Simulation summary

Compound, Symmetry, System, Method, Remark, Result
La3Ga5SnO14, P321, holes, HSE06 with spin–orbit coupling, -, (S²σ/τ)_max at T = 300 K 14 ×10¹⁰ W/(m K² s); (S²σ/τ)_max at T = 600 K 17 ×10¹⁰ W/(m K² s); (S²σ/τ)_max at T = 900 K 16 ×10¹⁰ W/(m K² s)
KAgSe, P4/nmm, holes, HSE06 with spin–orbit coupling, -, peak relaxation-time-normalized power factor at 300 K with S at least 100 μV K⁻¹ in absolute value 6.9 ×10¹⁰ W/(m K² s)
tetradymite-type Sb2Te2Se, R-3m, electrons, r2SCAN with spin–orbit coupling, "The undoped crystal's own electrons and holes change the coefficient by 10 μV/K or more up to 10¹⁸ per cm³ at 300 K, up to 10¹⁹ at 600 K and up to 10¹⁹ at 900 K, and the second set's often at heavier doping and lower temperature too. Those values, of which some even have their sign reversed, hang on the gap, and on giving electrons and holes the same relaxation time. r2SCAN usually makes a gap too narrow. HSE06 gives these bands a gap of 0.03 eV", (S²σ/τ)_max at T = 600 K 37 ×10¹⁰ W/(m K² s); (S²σ/τ)_max at T = 900 K 70 ×10¹⁰ W/(m K² s)
Ba3HfTi2O9, P-3m1, holes, r2SCAN with spin–orbit coupling, -, (S²σ/τ)_max at T = 300 K 36 ×10¹⁰ W/(m K² s); (S²σ/τ)_max at T = 600 K 59 ×10¹⁰ W/(m K² s); (S²σ/τ)_max at T = 900 K 73 ×10¹⁰ W/(m K² s)
YBiO3, R3c, holes, r2SCAN with spin–orbit coupling, -, (S²σ/τ)_max at T = 300 K 15 ×10¹⁰ W/(m K² s); (S²σ/τ)_max at T = 600 K 25 ×10¹⁰ W/(m K² s); (S²σ/τ)_max at T = 900 K 25 ×10¹⁰ W/(m K² s)
Rb2AgTaS4, Fddd, electrons, r2SCAN with spin–orbit coupling, -, (S²σ/τ)_max at T = 300 K 10 ×10¹⁰ W/(m K² s); (S²σ/τ)_max at T = 600 K 11 ×10¹⁰ W/(m K² s); (S²σ/τ)_max at T = 900 K 12 ×10¹⁰ W/(m K² s)
BaMgTe2O7, Ama2, electrons as charge carriers, HSE06 with spin–orbit coupling, -, (S²σ/τ)_max at T = 300 K 8.8 ×10¹⁰ W/(m K² s); (S²σ/τ)_max at T = 600 K 17 ×10¹⁰ W/(m K² s); (S²σ/τ)_max at T = 900 K 24 ×10¹⁰ W/(m K² s)
Na2H4Te2O7, P-1, holes, HSE06 with spin–orbit coupling, -, (S²σ/τ)_max at T = 300 K 9.0 ×10¹⁰ W/(m K² s); (S²σ/τ)_max at T = 600 K 11 ×10¹⁰ W/(m K² s); (S²σ/τ)_max at T = 900 K 13 ×10¹⁰ W/(m K² s)
TeOF2, P21, electrons, r2SCAN with spin–orbit coupling, -, (S²σ/τ)_max at T = 300 K 5.8 ×10¹⁰ W/(m K² s); (S²σ/τ)_max at T = 600 K 12 ×10¹⁰ W/(m K² s); (S²σ/τ)_max at T = 900 K 16 ×10¹⁰ W/(m K² s)
NaAuF4, I4/mcm, electrons as charge carriers, r2SCAN with spin–orbit coupling, -, (S²σ/τ)_max at T = 300 K 24 ×10¹⁰ W/(m K² s); (S²σ/τ)_max at T = 600 K 34 ×10¹⁰ W/(m K² s); (S²σ/τ)_max at T = 900 K 33 ×10¹⁰ W/(m K² s)
LiBeSb, P63mc, electrons, r2SCAN with spin–orbit coupling, "The undoped crystal's own electrons and holes change the coefficient by 10 μV/K or more up to 10¹⁸ per cm³ at 900 K, and the second set's often at heavier doping and lower temperature too. Those values hang on the gap, and on giving electrons and holes the same relaxation time. r2SCAN usually makes a gap too narrow. HSE06 gives these bands a gap of 1.12 eV", peak relaxation-time-normalized power factor at 300 K with S at least 100 μV K⁻¹ in absolute value 20 ×10¹⁰ W/(m K² s)
ordered AlSb0.75As0.25, P-43m, electrons as charge carriers, HSE06 with spin–orbit coupling, -, (S²σ/τ)_max at T = 300 K 7.4 ×10¹⁰ W/(m K² s); (S²σ/τ)_max at T = 600 K 30 ×10¹⁰ W/(m K² s); (S²σ/τ)_max at T = 900 K 67 ×10¹⁰ W/(m K² s)
AgAuTeSe3, P21/m, electrons as charge carriers, r2SCAN with spin–orbit coupling, "The undoped crystal's own electrons and holes change the coefficient by 10 μV/K or more up to 10¹⁹ per cm³ at 300 K, up to 10²⁰ at 600 K and up to 10²⁰ at 900 K, and the second set's often at heavier doping and lower temperature too. Those values, of which some even have their sign reversed, hang on the overlap, and on giving electrons and holes the same relaxation time. r2SCAN can close a real gap. HSE06 gives these bands a gap of 0.28 eV", (S²σ/τ)_max at T = 300 K 8.7 ×10¹⁰ W/(m K² s); (S²σ/τ)_max at T = 600 K 25 ×10¹⁰ W/(m K² s); (S²σ/τ)_max at T = 900 K 38 ×10¹⁰ W/(m K² s)
Na2AuBi, Cmcm, holes, HSE06 with spin–orbit coupling, -, (S²σ/τ)_max at T = 300 K 23 ×10¹⁰ W/(m K² s); (S²σ/τ)_max at T = 600 K 53 ×10¹⁰ W/(m K² s); (S²σ/τ)_max at T = 900 K 79 ×10¹⁰ W/(m K² s)
SrCa2As2, P-3m1, electrons as charge carriers, r2SCAN with spin–orbit coupling, -, (S²σ/τ)_max at T = 300 K 12 ×10¹⁰ W/(m K² s); (S²σ/τ)_max at T = 600 K 33 ×10¹⁰ W/(m K² s); (S²σ/τ)_max at T = 900 K 48 ×10¹⁰ W/(m K² s)
Zr3O3N2, Cm, holes, HSE06 with spin–orbit coupling, -, (S²σ/τ)_max at T = 300 K 26 ×10¹⁰ W/(m K² s); (S²σ/τ)_max at T = 600 K 39 ×10¹⁰ W/(m K² s); (S²σ/τ)_max at T = 900 K 48 ×10¹⁰ W/(m K² s)
Ba2MgUO6, Fm-3m, electrons, HSE06 with spin–orbit coupling, "The electrons are so heavy that they may hop rather than move in bands, which the calculation assumes", (S²σ/τ)_max at T = 300 K 0.32 ×10¹⁰ W/(m K² s); (S²σ/τ)_max at T = 600 K 0.16 ×10¹⁰ W/(m K² s); (S²σ/τ)_max at T = 900 K 0.11 ×10¹⁰ W/(m K² s)
HBO2, P21/c, electrons, HSE06 with spin–orbit coupling, -, (S²σ/τ)_max at T = 300 K 4.0 ×10¹⁰ W/(m K² s); (S²σ/τ)_max at T = 900 K 27 ×10¹⁰ W/(m K² s)
MgAl2Te3Se, P1, holes, r2SCAN with spin–orbit coupling, -, (S²σ/τ)_max at T = 300 K 14 ×10¹⁰ W/(m K² s); (S²σ/τ)_max at T = 600 K 29 ×10¹⁰ W/(m K² s); (S²σ/τ)_max at T = 900 K 36 ×10¹⁰ W/(m K² s)
Ag4ZrSe4, I-42m, holes, HSE06 with spin–orbit coupling, -, peak relaxation-time-normalized power factor at 300 K with S at least 100 μV K⁻¹ in absolute value 10 ×10¹⁰ W/(m K² s)
VSbO2F6, P-1, electrons as charge carriers, r2SCAN with spin–orbit coupling, "The electrons are so heavy that they may hop rather than move in bands, which the calculation assumes", (S²σ/τ)_max at T = 300 K 4.1 ×10¹⁰ W/(m K² s); (S²σ/τ)_max at T = 600 K 2.9 ×10¹⁰ W/(m K² s); (S²σ/τ)_max at T = 900 K 2.7 ×10¹⁰ W/(m K² s)
Bi2Cu2O2TeS, P4mm, electrons as charge carriers, HSE06 with spin–orbit coupling, -, peak relaxation-time-normalized power factor at 300 K with S at least 100 μV K⁻¹ in absolute value 4.6 ×10¹⁰ W/(m K² s); peak relaxation-time-normalized power factor at 600 K with S at least 100 μV K⁻¹ in absolute value 11 ×10¹⁰ W/(m K² s); peak relaxation-time-normalized power factor at 900 K with S at least 100 μV K⁻¹ in absolute value 31 ×10¹⁰ W/(m K² s)
BiZnInS4, Imma, electrons, HSE06 with spin–orbit coupling, -, peak relaxation-time-normalized power factor at 300 K with S at least 100 μV K⁻¹ in absolute value 2.1 ×10¹⁰ W/(m K² s); peak relaxation-time-normalized power factor at 600 K with S at least 100 μV K⁻¹ in absolute value 7.6 ×10¹⁰ W/(m K² s); peak relaxation-time-normalized power factor at 900 K with S at least 100 μV K⁻¹ in absolute value 18 ×10¹⁰ W/(m K² s)
Ca4MgSe5, R-3m, electrons as charge carriers, HSE06 with spin–orbit coupling, -, (S²σ/τ)_max at T = 300 K 9.9 ×10¹⁰ W/(m K² s); (S²σ/τ)_max at T = 600 K 23 ×10¹⁰ W/(m K² s); (S²σ/τ)_max at T = 900 K 36 ×10¹⁰ W/(m K² s)
Ca3GaAs3, Pnma, holes, r2SCAN with spin–orbit coupling, "The undoped crystal's own electrons and holes change the coefficient by 10 μV/K or more up to 10¹⁹ per cm³ at 900 K, and the second set's often at heavier doping and lower temperature too. Those values hang on the gap, and on giving electrons and holes the same relaxation time. r2SCAN usually makes a gap too narrow. HSE06 gives these bands a gap of 0.95 eV", peak relaxation-time-normalized power factor at 300 K with S at least 100 μV K⁻¹ in absolute value 2.8 ×10¹⁰ W/(m K² s)
pyrochlore-type Sc2Si2O7, -, holes, HSE06 with spin–orbit coupling, -, (S²σ/τ)_max at T = 300 K 38 ×10¹⁰ W/(m K² s); (S²σ/τ)_max at T = 600 K 61 ×10¹⁰ W/(m K² s); (S²σ/τ)_max at T = 900 K 70 ×10¹⁰ W/(m K² s)
Sc2Mo3O12, Pbcn, electrons as charge carriers, HSE06, -, (S²σ/τ)_max at T = 300 K 8.5 ×10¹⁰ W/(m K² s); (S²σ/τ)_max at T = 600 K 13 ×10¹⁰ W/(m K² s); (S²σ/τ)_max at T = 900 K 15 ×10¹⁰ W/(m K² s)
CsBa2Nb3O10, P4/mmm, holes, HSE06 with spin–orbit coupling, -, (S²σ/τ)_max at T = 300 K 7.8 ×10¹⁰ W/(m K² s); (S²σ/τ)_max at T = 600 K 21 ×10¹⁰ W/(m K² s); (S²σ/τ)_max at T = 900 K 36 ×10¹⁰ W/(m K² s)
Sr3AlAs3, Cmce, electrons as charge carriers, HSE06 with spin–orbit coupling, -, peak relaxation-time-normalized power factor at 300 K with S at least 100 μV K⁻¹ in absolute value 2.9 ×10¹⁰ W/(m K² s); peak relaxation-time-normalized power factor at 600 K with S at least 100 μV K⁻¹ in absolute value 11 ×10¹⁰ W/(m K² s)
Sr2MoO5, P1, electrons as charge carriers, r2SCAN with spin–orbit coupling, -, (S²σ/τ)_max at T = 300 K 9.5 ×10¹⁰ W/(m K² s); (S²σ/τ)_max at T = 600 K 18 ×10¹⁰ W/(m K² s); (S²σ/τ)_max at T = 900 K 24 ×10¹⁰ W/(m K² s)
stannite Cu2CdGeSe4, I-42m, holes, r2SCAN with spin–orbit coupling, "The undoped crystal's own electrons and holes change the coefficient by 10 μV/K or more up to 10¹⁹ per cm³ at 300 K, up to 10¹⁹ at 600 K and up to 10²⁰ at 900 K, and the second set's often at heavier doping and lower temperature too. Those values, of which some even have their sign reversed, hang on the gap, and on giving electrons and holes the same relaxation time. r2SCAN usually makes a gap too narrow. HSE06 gives these bands a gap of 0.82 eV", (S²σ/τ)_max at T = 300 K 13 ×10¹⁰ W/(m K² s); (S²σ/τ)_max at T = 600 K 41 ×10¹⁰ W/(m K² s); (S²σ/τ)_max at T = 900 K 68 ×10¹⁰ W/(m K² s)
SrTe2F10, C2/c, holes, HSE06 with spin–orbit coupling, -, (S²σ/τ)_max at T = 300 K 19 ×10¹⁰ W/(m K² s); (S²σ/τ)_max at T = 600 K 29 ×10¹⁰ W/(m K² s); (S²σ/τ)_max at T = 900 K 30 ×10¹⁰ W/(m K² s)